Calculated properties

* Ca2MgCdF8 (Pmm2): PBE+D3(BJ) (remark: doubtful: the cell and its end members may not have kept one structure) energy of mixing from CaCdF4 and CaMgF4 in the Pmmn structure 7.371 meV/atom